Simulation summary

Formula; Space group; Case; Functional; Remark; Result
Mg2SiO4; Fd-3m; O interstitial (O(i)); r2SCAN with HSE06 band edges; further charges may be stable; "ZPL (h⁺ capture at q = -2) 4.25 eV; lattice relaxation energy for hole capture by the -2 charge state 1.31 eV; avg. phonon energy (h⁺ capture at q = -2) 74 meV; lower bound on the Huang–Rhys factor S for hole capture in charge state -2 17.7; crossing-point barrier for nonradiative multiphonon hole capture by the center in charge state -2 1.65 eV; Eem (radiative h⁺ capture, initial charge -2) 2.94 eV"
Mg-Pd-In compound Mg8Pd2In3; Cmmm; -; r2SCAN; -; "lightness (L*) 89; a* 0.00; b* value 3; chroma (C*ab) 3"
CaCo2P2; -; (100) film, about 8 Å thick (on the ordered crystal's own axes), with Mg for the outermost Ca; r2SCAN; -; electron work function 4.43 eV
Ta-Mn-Al compound Ta4Mn5Al; P4/mmm; -; r2SCAN; -; "magnetic polarization J 0.46 T; spin polarization at the Fermi level 11 %"
TiTaNi2Al4; Pmm2; -; PET-OMat-S (machine-learned potential); -; frequency of the lowest Γ-point optical mode (negative values denote imaginary frequencies) 51.10 cm-1
Mn-Fe compound MnFe3; Pmma; uniaxial strain ∥ [100]: +1.5%; PBEsol; -; cell volume per atom 10.8 Å3/atom
magnesium boride (MgB4); Pnma; Ta substituting for Mg (TaMg), site fraction 1/8; LDA; doubtful: the moment doesn't fit the electron count, so bands are partly filled on this k-mesh; "net spin magnetization integrated over the cell 0.555 μB; largest single-site spin moment (m_max) 0.221 μB"
Ta-Mn-Ni compound TaMnNi14; P4/mmm; -; r2SCAN + spin-orbit coupling; -; magnetic polarization J (spin only) 0.73 T
LaCu3Ru4O12; Im-3; (100) surface; r2SCAN; -; "r²SCAN adsorption energy of H2O -1.14 eV; r²SCAN adsorption energy of NH3 -1.55 eV; r2SCAN adsorption energy difference (H2O minus NH3) 0.409 eV"
GaCl3; C2/m; -; r2SCAN+rVV10; -; "mh* along b 1.8 m0; hole eff. mass (4° from c) 8.3 m0; m* of holes at 4° from the normal to (100) 15 m0"
titanium tungsten carbide (TiW3C4); R3m; -; the RPA on formation and cohesion (on r2SCAN's orbitals); -; RPA cohesive energy 7.67 eV atom⁻¹
potassium praseodymium thulium selenide (K3PrTm2Se6); C2/m; -; r2SCAN+rVV10; 4f levels left out; calculated minimum direct energy gap 2.70 eV
hafnium silver antimonide (Hf10AgSb5); I422; -; r2SCAN; -; E_f -0.49 eV atom⁻¹
nickel indium selenide (NiInSe2); Cc; -; r2SCAN; -; "Ni 3d projected DOS at the Fermi level (states/eV per Ni atom) 0.46; In 5s projected DOS at the Fermi level (states/eV per In atom) 0.023; In 5p projected DOS at the Fermi level (states/eV per In atom) 0.030; Se 4p projected DOS at the Fermi level (states/eV per Se atom) 0.046"
barium yttrium aluminum sulfide (BaYAlS4); P2_1/m; -; r2SCAN+rVV10; -; E_f -2.07 eV atom⁻¹
zirconium nickel silicide (ZrNi2Si2); I4/mmm; (101) slab, outermost layer Ni, subsurface Si; r2SCAN; -; electron work function 4.95 eV